formula & symmetry & method & result \\
\hline
Al$_{5}$Fe$_{4}$Ni & P4/mmm & PBEsol & volume of the unit cell 115.4 Å³; number of atoms in the cell 10; volume per atom 11.54 Å³ \\
Ca3Zn3Te2O12 & Ia-3d & HSE06 & volume of the unit cell (Z = 8) 2000 Å³; volume per atom 12.50 Å³ \\
ordered In$_{0.25}$Ga$_{0.25}$Al$_{0.5}$N & Pm & PET-OMAD-S (machine-learned potential) & volume of the unit cell 94.85 Å³; number of atoms in the cell 8 \\
Al$_{3}$Nb$_{3}$Ru$_{2}$ & Pmm2 & PBE & volume of the unit cell 126.3 Å³; number of atoms in the cell 8; volume per atom 15.79 Å³ \\